First-principles data

According to HSE06, Zr2RhZn [Fm-3m] has a minimum optical phonon frequency ω_min at the Γ point (imaginary modes negative) of 64.53 cm^-1.